Calculated properties

formula & functional & remark & static dielectric constant \\
\hline
amorphous Y64Zr36 oxide & DFT-r2SCAN & a learned potential made the glass & 21.698 \\